Computed values

VSi (Cmmm) | MACE-MPA-0 (machine-learned potential) | unit-cell volume (Z = 2) 52.00 Å³ | volume per atom 13.00 Å³
Ca₃In₂O₆ (I4/mmm) | DFT (PBEsol) | unit cell volume (22 atoms) 316.2 Å³ | volume per atom 14.37 Å³
Co₂GaF₇ (C222₁) | r²SCAN+U | cell volume (Z = 4) 456.4 Å³
CaY₂InS (P4/mmm) | r2SCAN meta-GGA | conventional cell volume 140.6 Å³ | number of atoms in the cell 5 | volume per atom 28.13 Å³
NaMgCuSi (Pmn2₁) | r2SCAN meta-GGA | cell volume 326.9 Å³ | number of atoms in the cell 16 | volume per atom 20.43 Å³
Ba3Al2Sn2 (Immm) | PET-OMat-S (machine-learned potential) | cell volume V (Z = 2) 509.2 Å³
Al2B3N4As (Imm2) | r2SCAN meta-GGA | volume of the unit cell 182.2 Å³ | number of atoms in the cell 20
InGaSbAs (P3m1) | optB88-vdW | cell volume 365.1 Å³ | number of atoms in the cell 12 | volume per atom 30.42 Å³
Rb5Np2F12 (P-1) | r²SCAN+U | conventional cell volume (Z = 1) 382.8 Å³
Y₄SSe₅ (C2/m) | PET-OMAD-S (machine-learned potential) | unit-cell volume 538.9 Å³ | number of formula units Z 2
CaAlSi₃ (P3m1) | r2SCAN meta-GGA | volume of the unit cell 102.6 Å³ | number of atoms in the cell 5
MgVO3 (Cmcm) | MACE-MPA-0 (machine-learned potential) | cell volume V (20 atoms) 292.1 Å³ | volume per atom 14.60 Å³
Fe₂TaGe (Fm3̄m) | mBEEF | cell volume (Z = 4) 200.0 Å³
TiCu₂Al (P4/mmm) | HSE06 hybrid DFT | volume of the conventional unit cell (Z = 1) 55.31 Å³
Mn₆GaSn (P4/mmm) | MACE-MPA-0 (machine-learned potential) (remark: not the ground state) | unit cell volume 109.6 Å³ | number of formula units Z 1
2H-SiGe | MS2 | unit cell volume 85.58 Å³ | number of atoms in the cell 4 | volume per atom 21.40 Å³
bcc Fe | DFT-LDA | unit-cell volume (2 atoms) 20.93 Å³ | volume per atom 10.47 Å³
Ti₄NiC₂ (Cmcm) | r2SCAN meta-GGA | unit cell volume (Z = 4) 346.1 Å³ | volume per atom 12.36 Å³
CsKPdSi₂ (P6̄m2) | DFT (PBEsol) | conventional cell volume 198.2 Å³ | number of atoms in the cell 5
Zn₂I₃F (Cmc2₁) | HSE06 hybrid DFT | conventional cell volume 919.2 Å³ | number of formula units Z 4 | volume per atom 38.30 Å³
rock-salt ZnO (Fm3̄m) | r2SCAN meta-GGA | unit-cell volume (Z = 4) 77.68 Å³
spinel CdIn₂O₄ (Fd3̄m) | r²SCAN+rVV10 | unit-cell volume (56 atoms) 771.7 Å³
Lu₃NiAl₃Ge₂ (P6̄2m) | r2SCAN meta-GGA | unit cell volume (Z = 1) 162.6 Å³
InAlPAs (Pmm2) | r2SCAN meta-GGA | unit cell volume 96.59 Å³ | number of formula units Z 1 | volume per atom 24.15 Å³